First-principles data

compound & space group & method & remark & result \\
\hline
Os-Ga compound OsGa & Pm-3m, cubic & HISS & - & cell volume 27.01 Å³; number of formula units Z 1 \\
zircon-type scandium vanadate & I4$_{1}$/amd, tetragonal & MS2 & - & cell volume (Z = 4) 285.5 Å³ \\
Cs$_{3}$AsS$_{4}$ (cesium tetrathioarsenate) & Pnma, orthorhombic & r2SCAN+rVV10 & - & cell volume 1086 Å³; number of formula units Z 4 \\
NaTl$_{3}$Th$_{2}$Se$_{6}$ (sodium thallium thorium selenide) & C2/m, monoclinic & r2SCAN+rVV10 & - & cell volume (Z = 2) 730.3 Å³; volume per atom 30.43 Å³ \\
Hg$_{2}$SeTe & R3m, rhombohedral & DFT-PBEsol & - & cell volume (hexagonal axes) 380.7 Å³; number of formula units Z 3 \\
LuGe (lutetium monogermanide) & Cmcm, orthorhombic & DFT-PBEsol & - & cell volume 163.3 Å³; number of atoms in the cell 8 \\
TiTaSi$_{2}$ (titanium tantalum silicide) & P4/mmm, tetragonal & DFT-r2SCAN & - & cell volume 59.50 Å³; number of atoms in the cell 4 \\
RhCu5 & P2/m & r2SCAN+D3(BJ)-ATM & - & cell volume 70.78 Å³; number of atoms in the cell 6 \\
Ag2HgGeSe2S2 & P1 & r2SCAN+rVV10 & - & cell volume (8 atoms) 191.0 Å³ \\
HfNb$_{2}$CN$_{2}$ & I4mm, tetragonal & DFT-PBE & - & cell volume 136.1 Å³; number of formula units Z 2 \\
Al$_{6}$As$_{5}$Sb & P3m1, trigonal & PET-MAD-S 1.6 (machine-learned potential) & - & cell volume (12 atoms) 287.5 Å³ \\
BaHg$_{2}$As$_{2}$ (barium mercury arsenide) & I4/mmm, tetragonal & DFT-PBEsol & - & cell volume (10 atoms) 254.5 Å³ \\
Ca$_{2}$Pt$_{2}$Sb (calcium platinum antimonide) & C2/c, monoclinic & DFT-r2SCAN & - & cell volume 446.0 Å³; number of formula units Z 4 \\
scacchite (manganese dichloride) & - & rVV10 & not the ground state & cell volume (hexagonal axes, 9 atoms) 205.7 Å³ \\
NaBaGaS$_{3}$ (sodium barium gallium sulfide) & Pnma, orthorhombic & DFT-r2SCAN & - & cell volume (48 atoms) 1210 Å³ \\
SbGaCl6 & R-3 & DFT-PBEsol & - & cell volume (hexagonal axes) 574.6 Å³; number of formula units Z 3 \\
V$_{6}$AlGe (vanadium aluminum germanide) & Pm-3, cubic & DFT-r2SCAN & - & cell volume 107.8 Å³; number of formula units Z 1 \\
Ta$_{2}$Nb$_{3}$N$_{5}$ (tantalum niobium nitride) & R-3m, rhombohedral & DFT-PBEsol & - & cell volume (hexagonal axes) 315.2 Å³; number of formula units Z 3; volume per atom 10.51 Å³ \\
BaMgW$_{2}$O$_{8}$ (barium magnesium tungsten oxide) & I-4m2, tetragonal & DFT-r2SCAN & - & cell volume (24 atoms) 390.6 Å³ \\
paraelectric thiourea (CH$_{4}$N$_{2}$S) & - & r2SCAN+D4 & - & cell volume (Z = 4) 338.2 Å³ \\
TiZr & I4/mmm & DFT-r2SCAN & - & cell volume 321.2 Å³; number of formula units Z 8 \\
CsCuO (cesium copper oxide) & Cmcm, orthorhombic & MACE-MPA-0+D3(BJ) (machine-learned potential) & - & cell volume (12 atoms) 299.8 Å³; volume per atom 24.98 Å³ \\
Pb$_{3}$SnS$_{4}$ (lead tin sulfide) & P4/mmm, tetragonal & DFT-r2SCAN & - & cell volume (8 atoms) 209.3 Å³ \\
LaMgAl2 & Cmmm & DFT-r2SCAN & - & cell volume 395.5 Å³; number of formula units Z 4; volume per atom 24.72 Å³ \\
KLiBi$_{2}$O$_{6}$ (potassium lithium bismuth oxide) & R32, rhombohedral & SevenNet-l3i5 (machine-learned potential) & - & cell volume (hexagonal axes) 426.6 Å³; number of atoms in the cell 30 \\
Ga$_{2}$TeS & P4/mmm, tetragonal & DFT-PBEsol & - & cell volume 84.96 Å³; number of formula units Z 1; volume per atom 21.24 Å³ \\
Rb$_{2}$NaTa$_{3}$Se$_{9}$ (rubidium sodium tantalum selenide) & P-3m1, trigonal & DFT-PBEsol & - & cell volume 385.6 Å³; number of formula units Z 1; volume per atom 25.71 Å³ \\
Ta-Ni compound TaNi$_{5}$ & Cmmm, orthorhombic & r2SCAN+rVV10 & - & cell volume 136.5 Å³; number of formula units Z 2 \\
PbAs$_{2}$Te$_{4}$ & C2/m, monoclinic & r2SCAN+rVV10 & - & cell volume (Z = 2) 439.5 Å³ \\
BaAg2GeSSe3 & Cm & r2SCAN-L & - & cell volume (16 atoms) 418.7 Å³ \\
AuGaSe2 & I-42d & DFT-PBEsol & - & cell volume (16 atoms) 386.5 Å³ \\
Al$_{5}$GeP$_{4}$ & I-4m2, tetragonal & DFT-PBEsol & - & cell volume 421.4 Å³; number of formula units Z 2 \\